Calculated properties

We ran r2SCAN+rVV10 on C16H6F4N4 (P21/c, No. 14) and found that its energy above hull is 458 meV/atom, its cohesive energy is 5.40 eV/atom and its density is 1.75 g/cm³.
We ran r2SCAN+U+rVV10 on indium chromium chloride (In3CrCl6) (R-3c, No. 167) and found that its electrons per atom (filled shells, In 5s) is 1.9, its band centre from the valence band top (filled shells, In 5s) is -2.09 eV, its electrons per atom (filled shells, In 5p) is 0.8, its electrons per atom (filled shells, Cr 3d) is 4.5, its band centre from the valence band top (filled shells, Cr 3d) is -3.12 eV and its electrons per atom (filled shells, Cl 3p) is 5.4.
When LaMgGeBr (R-3m) is calculated with r2SCAN+rVV10 shifted to the HSE06 gap, the computed onset above band gap is 0.28 eV, the onset of direct absorption at 10 per μm is 1.98 eV, the direct absorption at 589 nm is 19 per μm and the efficiency of an ideal solar cell 0.5 μm thick by direct absorption is 24.0 %.
When C14H8Cl2N2O (P-1, No. 2) is calculated with r2SCAN + spin-orbit coupling, the valence spin splitting is 0.00 meV, the valence spin splitting coefficient α is 0.00 eV Å, the conduction spin splitting is 0.00 meV and the conduction spin splitting coefficient α is 0.00 eV Å.
We ran r2SCAN+D3(BJ) on HfSnSe2Te2 (Pm, No. 6) and found that its volume is 29.5 Å³/atom.
When TiTa3Cr8 (R3m) is calculated with DFT-r2SCAN, the interband ε2 (3 eV) is 21 and the interband ε2 (5 eV) is 13.
When the In-Sn-Bi compound In7Sn4Bi (C2/m, No. 12) is calculated with DFT-r2SCAN, the interband ε2 (3 eV) is 6.7 and the interband ε2 (5 eV) is 2.4.
We ran DFT-r2SCAN on the Y-Pd-Cu-Al compound Y3Pd2CuAl3 (P-62m, No. 189) and found that its mean Bader charge (Y) is 1.64 e, its mean Bader charge (Pd) is -1.97 e, its mean Bader charge (Cu) is -2.31 e and its mean Bader charge (Al) is 0.44 e.
We ran DFT-r2SCAN on AlSiO3(OH) (P21/c, No. 14) and found that its mean phonon frequency (Al) is 436 cm-1, its mean phonon frequency (H) is 1700 cm-1, its mean phonon frequency (Si) is 515 cm-1 and its mean phonon frequency (O) is 566 cm-1.
When the Bi(4f) photoemission peak of tetradymite (Bi2Te2S) (reference: bismuth, in space group 166) is calculated with DFT-r2SCAN, the binding energy from the valence band top is 157.52 eV, the binding energy shift is 0.52 eV, the initial state part of the shift is 0.30 eV and the screening part of the shift is 0.22 eV.
We ran r2SCAN+rVV10 on Ba2Y3Te6 (C2/m) and found that its mean Bader basin volume (Ba) is 29.2 Å³, its mean Bader basin volume (Y) is 16.9 Å³ and its mean Bader basin volume (Te) is 49.2 Å³.
When the (1 0 -1) facet of calcium metatantalate (CaTa2O6) (C2/m, No. 12) (outermost layer O, subsurface O and TaO, from the bulk band edges) is calculated with DFT-r2SCAN, the surface ionization energy is 7.52 eV.
We ran DFT-r2SCAN on wurtzite-derived zinc titanium nitride and found that its electronic permittivity is 7.25, its lowest optical vibration at Γ is 124 cm⁻¹, its highest vibration at Γ, with the longitudinal shift is 821 cm⁻¹ and its mean frequency of the polar vibrations is 407 cm⁻¹.
We ran HSE06+D3 on HRhS2 (Pmn21, No. 31) (+2% biaxial strain in the (010) plane) and found that its lowest optical phonon at the zone centre (negative if imaginary) is 95.29 cm⁻¹.
We ran DFT-r2SCAN on potassium platinum oxide (K3Pt2O4) (Cmcm, No. 63) and found that its sizes of spin moments (with spin-orbit coupling, Pt) is 0.18 μB and its net spin moment (with spin-orbit coupling) is 0.88 μB per formula unit.
When MgCd3STe3 (P3m1) is calculated with DFT (LDA), the hole mass (harmonic mean over directions) is 0.209 m_e.
When the (0001) surface of SrRhTeO6 (P312) (ending in half a plane of Sr over 3 O, from the bulk band edges) is calculated with DFT-r2SCAN, the surface ionization energy is 3.45 eV.
We ran DFT-HSE06 on the (0 0 1) facet of Gd(SO4)(OH) (P21/c, No. 14) (outermost layer O, subsurface H, 2 O and S, from the bulk band edges) and found that its surface electron affinity is 1.71 eV.
When Ga5B3N7Sb (P3m1) is calculated with DFT-r2SCAN, the density of states within about 0.4 eV of the Fermi level is 0.059 states/eV per atom.
We ran DFT-r2SCAN on the Y-Ru-Ga compound Y3Ru2Ga (P4/mmm, No. 123) and found that its states at the Fermi level per eV per atom of its element (Y 4d) is 0.45, its states at the Fermi level per eV per atom of its element (Ru 4d) is 0.41, its states at the Fermi level per eV per atom of its element (Ga 4s) is 0.018 and its states at the Fermi level per eV per atom of its element (Ga 4p) is 0.45.
We ran DFT-r2SCAN on the (2 1 0) facet of ruthenium aluminum boride (Ru4Al3B2) (P4/mmm, No. 123) (outermost layer a half-occupied layer of Ru2Al, subsurface B) and found that its work function is 4.54 eV.
When the Pd-Pt-Au compound Pd4Pt2Au3 (C2/m, No. 12) is calculated with DFT-r2SCAN, the elastic constant (C44) is 71.0 GPa, the elastic constant (C55) is 71.0 GPa, the elastic constant (C66) is 72.3 GPa, the elastic constant (C15) is -0.6 GPa, the elastic constant (C25) is -0.5 GPa and the elastic constant (C35) is -2.1 GPa.
When Ni2InGa (P4/mmm) is calculated with DFT-r2SCAN, the resistivity times mean free path along worst axis is 10.8 ×10⁻¹⁶ Ω m².
We ran r2SCAN+rVV10 on Eu3TaAs3O (Pnma, No. 62) and found that its absorption of a small sphere in water (400 to 700 nm) is 10 μm²/μm³ and its absorption of a small sphere in water (700 to 1350 nm) is 5.5 μm²/μm³.
When the La-Pd-Al-Sn compound La2Pd4AlSn (P-3m1, No. 164) is calculated with DFT-r2SCAN, the permittivity at 633 nm (ε1) is -2.1 and the permittivity at 633 nm (ε2) is 8.6.
When Ta3S5 (P1) is calculated with DFT-r2SCAN, the cohesive energy with spin-orbit coupling is 5.89 eV/atom.
When the Pt-Au-Bi compound PtAuBi6 (R-3, No. 148) is calculated with r2SCAN+rVV10, the mean Bader charge (Pt) is -0.94 e, the mean Bader charge (Au) is -0.69 e and the mean Bader charge (Bi) is 0.27 e.
When nickel indium carbide (Ni6In2C) (P4/mmm, No. 123) is calculated with DFT-PBEsol, the density of states within about 0.4 eV of the Fermi level is 0.640 states/eV per atom.
When potassium lithium zirconium oxide (K2Li2ZrO4) (C2/m, No. 12) is calculated with r2SCAN + spin-orbit coupling, the valence spin splitting is 0.00 meV, the valence spin splitting coefficient α is 0.00 eV Å, the conduction spin splitting is 0.00 meV and the conduction spin splitting coefficient α is 0.00 eV Å.
When calcium nickel zinc silicide (CaNiZnSi2) (I-4m2, No. 119) is calculated with HSE12s (remark: without LO-TO splitting), the highest zone-center phonon is 416 cm-1.
When the point defect Vac(C) in magnesium sesquicarbide (Mg2C3) (Pnnm, No. 58) (site 4g at 0.21 0.88 0) is calculated with r2SCAN with HSE06 band edges, the transition level above valence band (+2/+1) is 0.88 eV, the transition level below conduction band (+2/+1) is 1.54 eV, the transition level above valence band (+1/0) is 1.16 eV and the transition level below conduction band (+1/0) is 1.26 eV.
We ran DFT-PBEsol on Mg2HgS2Te (Cmc21, No. 36) and found that its computed band gap is 1.51 eV.